Calculated properties

- Cs2Pb2Ti2O7 (P-3m1): r2SCAN shifted to the HSE06 gap with spin–orbit coupling long-wavelength refractive index 1.92, electronic contribution to the dielectric constant 3.70, refractive index at 589 nm 1.98, static electronic birefringence 0.092, birefringence Δn at 589 nm 0.110, Abbe's number 22
- β-brass (CuZn) (Pm-3m): vdW-DF2 elastic modulus C33 80.4 GPa, elastic modulus C44 50.6 GPa, elastic modulus C66 50.6 GPa; vs experiment: C44 82.4 GPa (bcc, single crystal, ordered)
- RuCaAs (#129): HSE06+D3(BJ) ΔHf -0.8 eV atom⁻¹
- HfTi2O3 (P-62m): r2SCAN calculated E_gap 0.0 eV
- In3Cu12Fe (#123): PBEsol+DMFT maximum PM-phase persistent d-shell moment 2.399 Bohr magnetons, largest instantaneous d-shell magnetic moment 2.619 Bohr magnetons
- Ga5Cu3Tb2 (#115): r2SCAN ΔHf -0.5 eV atom⁻¹
- PdFeSb2 (#164), double counting: fixed, bands: r2scan, kelvin: 600: r2SCAN+DMFT at 600 K with a fixed double counting, paramagnetic calculated paramagnetic-phase band gap from dynamical mean-field theory 0.0 eV, maximum persistent local magnetic moment along one axis in the paramagnetic state (DMFT) 1.24 Bohr magnetons, max. local √⟨m_z²⟩ (DMFT) 2.07 Bohr magnetons
- RuNi2LaB (#123): r2SCAN free-carrier plasma energy without interband screening 3.20 eV, smallest principal value of unscreened ħω_p 2.46 eV, lowest bulk plasmon energy 6.84 eV, fraction of incident sunlight absorbed by an opaque specimen 46 %, visible light transmittance of a 10 nm film 17 %, hyperbolic window width 0.00 eV
- scheelite WCaO4, ε_[001] = +3%, uniaxial: r2SCAN energy difference ΔE with respect to the unstrained lattice 3.836 meV per atom, axial stress under uniaxial loading (tensile positive) 3.070 GPa
- SnMnGeO6 (#33): r2SCAN+U phonon mean free path at 50% cumulative lattice thermal conductivity at 300 K (BTE, r2SCAN+U) 128.9 nm, relative weight of four-phonon processes in the scattering of heat-conducting phonons at 300 K (r2SCAN+U Boltzmann transport) 1.8 %
- ScZr2Fe, (001) film, about 8 Å thick (on the ordered crystal's own axes): PBEsol length of lattice vector a 6.275 Å, cell length b 8.757 Å, average nearest-neighbour interatomic distance 2.456 Å, thickness t measured between outermost atomic centres 7.169 Å
- monolayer GaSe on In(101): r2SCAN+rVV10 with HSE06 band edges (remark: this method failed a lab check: a barrier's change between two contacts, against spectra) n-type SBH 0.601 eV, p-type SBH 2.387 eV